Simulation summary

Task: estimate the DFT (LDA) result for Ge2TeSe3 (P-3m1).
Answer: E_f -0.10 eV atom⁻¹

Task: estimate the hybrid DFT (HSE06) result for KNaRbSb (No. 216).
Answer: E_f -0.45 eV atom⁻¹

Q: What does r²SCAN+rVV10 give for Br₃CuK₂ (No. 62)?
A: The E_f is -1.43 eV atom⁻¹.

Q: What does PET-OMATPES (a learned potential that was trained on r²SCAN), at its own relaxed structure and not DFT's give for C15 CePt₂?
A: The E_f is -1.11 eV atom⁻¹.

Task: estimate the r²SCAN+rVV10 result for AgAu(OH)2 (P1).
Answer: E_f -0.57 eV atom⁻¹

Q: What does rVV10 give for O₆SrTe₂ (No. 146)?
A: The E_f is -1.52 eV atom⁻¹.

Q: What does DFT (r2SCAN) give for LaSi₃Sn₃ (No. 2)?
A: The E_f is -0.28 eV atom⁻¹.

Task: estimate the DFT (r2SCAN) result for InRh₃Y₂ (No. 164).
Answer: E_f -0.82 eV atom⁻¹

Task: estimate the PET-OMat-S (machine-learned potential) result for Au2InGaSe2Te2 (C2).
Answer: E_f -0.27 eV atom⁻¹

Task: estimate the DFT (r2SCAN) result for Mg3Pd2Sn3 (Cmcm).
Answer: E_f -0.38 eV atom⁻¹

Task: estimate the DFT (r2SCAN) result for Sr4Zn (I4/mmm).
Answer: E_f -0.06 eV atom⁻¹

Q: What does DFT (r2SCAN) give for Ho₃NbO₇ (No. 2)?
A: The E_f is -3.69 eV atom⁻¹.